Simulation summary

## Cd<sub>5</sub>Te<sub>6</sub>Zn(10-10) slab in P31m, 6.8 Å film
hybrid DFT (HSE06) results
mean distance to the nearest neighbour: 2.739 Å
distance between the film's outermost nuclei: 4.989 Å
shortest distance between two atoms: 2.654 Å

## Fe<sub>3</sub>Mn<sub>2</sub>Pd<sub>3</sub> in Pmmm, +1.6% biaxial strain in the (001) plane, other dimensions held
DFT (r2SCAN) results
remark: not the ground state
mean distance to the nearest neighbour: 2.680 Å
shortest distance from Fe to its first shell of neighbours: 2.680 Å
longest distance from Fe to its first shell of neighbours: 2.872 Å

## TiGeO4 in I-4m2, +2% biaxial strain in the (001) plane, other dimensions held
DFT (r2SCAN) results
mean distance to the nearest neighbour: 1.916 Å
shortest distance from Ti to its first shell of neighbours: 1.961 Å
longest distance from Ti to its first shell of neighbours: 2.004 Å

## TbPdC2 in Amm2, on the lattice of TbNiC2
DFT (PBEsol) results
mean distance to the nearest neighbour: 1.793 Å
mean distance from the Pd site to its 4 nearest neighbours: 1.948 Å

## AlCaPt<sub>2</sub>Sn in P4/nmm, +2% uniaxial strain along [110], other dimensions held
DFT (r2SCAN) results
mean distance to the nearest neighbour: 2.739 Å
shortest distance from Ca to its first shell of neighbours: 3.270 Å
longest distance from Ca to its first shell of neighbours: 3.668 Å

## PtSSe in Pm, free-standing 2D crystal, 1 layer
HSE06+D3 results
mean distance to the nearest neighbour: 2.409 Å
height between the outermost atoms: 2.854 Å
lattice constant a: 3.589 Å
lattice constant b: 12.44 Å